Calculated properties

BiSbSeTe2 (No. 160), two-dimensional (2D) nanosheet, 2 layers thick
functional: PBE+D3
energy of cleavage: 0.50 J m-2

SnBiSbTe4 (No. 160), two-dimensional (2D) nanosheet, layer count 1
functional: LDA
energy of cleavage: 0.36 J m-2

GaS (No. 166), two-dimensional (2D) nanosheet, 3 layers thick
functional: PBE+D3(BJ)
energy of cleavage: 0.31 J m-2

SnSSe (No. 156), two-dimensional (2D) nanosheet, 2 layers thick
functional: LDA
energy of cleavage: 0.19 J m-2

SnHfO3 (No. 148), two-dimensional (2D) nanosheet, layer count 1
functional: r²SCAN+rVV10
energy of cleavage: 0.24 J m-2

NbWS3Se (No. 12), two-dimensional (2D) nanosheet, layer count 1
functional: PBE+D3(BJ)
energy of cleavage: 0.57 J m-2

BN (No. 42), two-dimensional (2D) nanosheet, 5 layers thick
functional: rev-vdW-DF2
energy of cleavage: 0.32 J m-2

HfZrS4 (No. 12), two-dimensional (2D) nanosheet, layer count 1
functional: r²SCAN+D3(BJ)
energy of cleavage: 0.33 J m-2

BiSb3SeTe5 (No. 8), two-dimensional (2D) nanosheet, layer count 1
functional: PBE+D3(BJ)
energy of cleavage: 0.45 J m-2

Sn3SSe5 (No. 157), two-dimensional (2D) nanosheet, 2 layers thick
functional: r²SCAN+D3(BJ)
energy of cleavage: 0.30 J m-2

MoSTe (No. 160), two-dimensional (2D) nanosheet, layer count 1
functional: LDA
energy of cleavage: 0.30 J m-2

BiSbSe2I2 (No. 26), two-dimensional (2D) nanosheet, 2 layers thick
functional: PET-OMAD-S+D3(BJ) (machine-learned potential)
energy of cleavage: 0.92 J m-2